rock-salt HgO (space group Fm-3m) by PBE+D3(BJ) → unit cell volume 116.8 Å³, number of atoms in the cell 8
B1 caesium fluoride by PBE+SOC → volume of the unit cell 222.4 Å³, number of atoms in the cell 8
BaBiCdNa (space group F-43m) by MACE-MPA-0 (machine-learned potential) → volume of the unit cell 553.6 Å³, number of formula units Z 4, volume per atom 34.60 Å³
Co2FePd (space group Pmmm) by PBEsol → conventional cell volume (Z = 1) 47.31 Å³
Au2NiSn (space group P4/mmm) by GAM → unit-cell volume (4 atoms) 70.37 Å³, volume per atom 17.59 Å³
RhCu5 (space group P2/m) by r²SCAN → cell volume (Z = 1) 71.68 Å³, volume per atom 11.95 Å³
ilmenite-type sodium metaniobate (space group R-3) by r2SCAN+D3(BJ) → unit cell volume (hexagonal axes) 377.8 Å³, number of atoms in the cell 30
RhIr (space group I41/amd) by r²SCAN → cell volume V (8 atoms) 111.4 Å³
zirconium titanate (space group Pnc2) by SevenNet-0 (machine-learned potential) → unit-cell volume (12 atoms) 141.8 Å³
AlN8ScY6 (space group P2/m) by PBEsol → unit cell volume 211.2 Å³, number of formula units Z 1
IrPdRe6 (space group P-6m2) by r²SCAN → conventional cell volume 116.3 Å³, number of atoms in the cell 8
Cs3RbCdCr3Br12 (space group R-3) by r2SCAN+rVV10 → conventional cell volume (hexagonal axes, Z = 3) 1817 Å³